First-principles data

Co<sub>2</sub>Se<sub>3</sub>S (C2/m) by r2SCAN+rVV10 → reflectance at 450 nm 50 %, reflectance at 550 nm 48 %, reflectance at 633 nm 48 %, reflectance at 650 nm 47 %
Mg<sub>2</sub>CdN<sub>2</sub> (I4/mmm), using the Mg<sub>2</sub>ZnN<sub>2</sub> cell parameters by DFT (PBEsol) → DOS near E<sub>F</sub> (about ±0.2 eV) 0.180 states/eV per atom
C6H11Cl5OZr (P-1) by r2SCAN+rVV10 shifted to the HSE06 gap → n (λ = 589 nm, E at 46° to a) 1.72, refractive index (589 nm, 27° from c) 1.76, refractive index at 589 nm for light polarized at 41° to b 1.80
TaFe<sub>4</sub>Ag (F-43m) by DFT (r2SCAN) → on-site magnetic moment m_Ta -0.88 μ_B, on-site magnetic moment m_Fe 2.56 μ_B
Fe<sub>2</sub>Rh<sub>6</sub>Ir (C2/m) by DFT (r2SCAN) → modulus of rigidity 114 GPa, Young's modulus 297 GPa, Poisson ratio (ν) 0.30, density 12.5 g/cm3, bulk modulus (K) 251 GPa, elastic anisotropy index Aᵁ 0.20
LiGeBO<sub>4</sub> (I-4), Mn<sub>Li</sub> center by r2SCAN with HSE06 band edges (remark: further charges may be stable) → no. of unpaired e⁻ (charge +2) 4, no. of unpaired e⁻ (charge +1) 5, no. of unpaired e⁻ (charge -1) 5
Na<sub>2</sub>SmBiS<sub>4</sub> (P2/m) by DFT (r2SCAN) → electron effective mass along b 0.21 m_e, effective mass of electrons along the crystallographic a axis 0.62 m_e, electron effective mass perpendicular to the ab plane 1.4 m_e
Rb2Na2SeS (P4mm) by r2SCAN+rVV10 → E<sub>f</sub> -1.3 eV/atom
glassy Al<sub>2</sub>O<sub>3</sub>-La<sub>2</sub>O<sub>3</sub>-Nb<sub>2</sub>O<sub>5</sub> (molar ratio 55:29:16) by r2SCAN+rVV10 (remark: a learned potential made the glass; this method failed its lab check; its conductivities tend to be low) → κ<sub>AF</sub>(300 K) 0.869 W/mK, D<sub>th</sub> at room temperature 0.386 mm²/s
BaCu<sub>2</sub>O<sub>3</sub> (Cmmm) by SevenNet-0 (machine-learned potential) → Voigt–Reuss–Hill shear modulus 40.14 GPa, Hill Young's modulus E<sub>H</sub> 105.0 GPa, polycrystalline Poisson's ratio ν (Hill average) 0.308, aggregate compressional wave velocity V<sub>P</sub> 5.084 km s⁻¹, S-wave velocity of the polycrystalline material 2.678 km s⁻¹, Debye characteristic temperature from elastic data 357.9 K
BaLaInS<sub>4</sub> (P2<sub>1</sub>/m) by r2SCAN+rVV10 → Ba 5p orbital occupancy per atom 6.0, centroid of the occupied Ba 5p PDOS (E<sub>VBM</sub> = 0) -12.51 eV, La 5d orbital occupancy per atom 1.7, La 4f orbital occupancy per atom 0.2, centroid of the occupied La 4f PDOS (E<sub>VBM</sub> = 0) -1.47 eV, In 5s orbital occupancy per atom 0.9
Sc<sub>4</sub>MgIr<sub>5</sub> (P4/mmm) by DFT (r2SCAN) → elastic constant C<sub>11</sub> 280 GPa, elastic constant C<sub>12</sub> 123 GPa, elastic constant C<sub>13</sub> 122 GPa, elastic constant C<sub>33</sub> 283 GPa, elastic constant C<sub>44</sub> 91.3 GPa, elastic constant C<sub>66</sub> 96.7 GPa